Simulation summary

HSE06 gives CsDyS₂ in P6₃/mmc, #194 (remark: 4f levels left out) a calculated minimum vertical gap between the valence and conduction bands of 3.74 eV. HSE06 gives Na₅SnAs₃ in P2₁/c, #14 a calculated minimum vertical gap between the valence and conduction bands of 1.13 eV, a calculated band-gap energy (incl. SOC) of 1.07 eV and a calculated min. direct gap (incl. SOC) of 1.07 eV. HSE06 predicts that ferric arsenate in Pmn2₁, #31 has a calculated minimum vertical gap between the valence and conduction bands of 3.69 eV. HSE06 gives Li₄ZnSe₃ in Cc, #9 a calculated minimum vertical gap between the valence and conduction bands of 2.95 eV and a calculated band-gap energy (incl. SOC) of 2.88 eV. r²SCAN predicts that Sr₂Eu(PO₄)₂ in R-3m, #166 has a calculated minimum vertical gap between the valence and conduction bands of 1.23 eV. HSE06 gives Na₂Ca₃Si₃O₁₀ in C2/c, #15 a calculated minimum vertical gap between the valence and conduction bands of 6.32 eV. HSE06 gives Fr2AgCmCl6 in Fm-3m a calculated minimum vertical gap between the valence and conduction bands of 5.40 eV and a calculated band-gap energy (incl. SOC) of 4.49 eV. HSE06 predicts that KPbGaF₆ in P312, #149 has a calculated minimum vertical gap between the valence and conduction bands of 6.00 eV, a calculated band-gap energy (incl. SOC) of 5.40 eV and a calculated min. direct gap (incl. SOC) of 5.69 eV. r²SCAN+U predicts that LiMn₃(HPO₄)₂(PO₄) in C2/c, #15 has a calculated minimum vertical gap between the valence and conduction bands of 4.16 eV. HSE06 gives Ba₂Cu₃O₆ in Fmmm, #69 a calculated minimum vertical gap between the valence and conduction bands of 0.29 eV. HSE06 predicts that K₃LaP₂S₈ in P2₁/c, #14 has a calculated minimum vertical gap between the valence and conduction bands of 3.46 eV and a calculated band-gap energy (incl. SOC) of 3.46 eV. r²SCAN+U gives K₃NaPu₂O₉ in P-3m1, #164 a calculated minimum vertical gap between the valence and conduction bands of 1.79 eV and a calculated band-gap energy (incl. SOC) of 1.37 eV. HSE06 predicts that C₂H₈Br₃CuNO in P-1, #2 has a calculated minimum vertical gap between the valence and conduction bands of 2.25 eV. HSE06 predicts that C₁₆H₂₈Cl₆MnN₄ in P-1, #2 has a calculated minimum vertical gap between the valence and conduction bands of 4.32 eV. GW (G₀W₀@r²SCAN) gives KBiO₂ in C2/c, #15 a calculated minimum vertical gap between the valence and conduction bands of 3.44 eV, a QP weight at the VBM of 0.77, a quasiparticle residue at the bottom of the conduction band of 0.82, a calculated band-gap energy (incl. SOC) of 3.38 eV and a calculated min. direct gap (incl. SOC) of 3.38 eV. HSE06 predicts that Rb₂PtHgH₆ in P-3m1, #164 has a calculated minimum vertical gap between the valence and conduction bands of 2.95 eV, a calculated band-gap energy (incl. SOC) of 2.81 eV and a calculated min. direct gap (incl. SOC) of 2.86 eV.